We ran r²SCAN on a (100)-oriented surface of scandium palladium silicide Sc$_2$PdSi$_2$ (P4/mbm, tetragonal) (12.6 Å thick film) and found that its work function φ is 3.63 eV.
When a (103)-oriented surface of thorium titanium nitride ThTiN$_2$ (Pnma, orthorhombic) is calculated with r²SCAN, the work function φ is 3.07 eV.
We ran r²SCAN on an elemental sodium(211) slab (Im$\bar{3}$m, cubic) (terminated by a half layer of Na, with Na beneath) and found that its work function φ is 2.74 eV. As measured, Na (Im-3m) has a work function of 2.7 eV (polycrystal, preferred literature value).
We ran r²SCAN on the (101) face of NdAu₂Ge₂ (I4/mmm) (top layer half a plane of Nd, then Au) and found that its work function φ is 3.30 eV.
When the (101) surface of Y4ScCu5 (P4/mmm) (13.3 Å film) is calculated with HSE12s, the work function φ is 3.37 eV.
When a 2D sheet of mercury iridium chloride HgIrCl$_6$ (C2, monoclinic) (1-layer) is calculated with r2SCAN+D3(BJ), the work function φ is 7.07 eV.
When a (110)-oriented surface of cobalt nickel silicide Co$_3$Ni$_2$Si$_5$ (P4/mmm, tetragonal) (5.9 Å thick film) is calculated with r²SCAN, the work function φ is 4.91 eV.
We ran r²SCAN on a (010)-oriented surface of Mn-Co compound MnCo$_3$ (Immm, orthorhombic) and found that its work function φ is 4.59 eV.
When a lanthanum monosilicide(021) slab (Cmcm, orthorhombic) (La-terminated, with Si beneath) is calculated with r²SCAN, the work function φ is 2.19 eV.
When the (110) surface of NaFe4B4 (P42/n) is calculated with r²SCAN, the work function φ is 3.18 eV.
We ran r²SCAN on the (021) surface of ScTa4B6 (Cmmm) (ending in Ta over Ta) and found that its work function φ is 4.23 eV.
When the (0001) surface of Ag3SnTe3 (R-3) is calculated with r2SCAN+rVV10, the work function φ is 4.69 eV.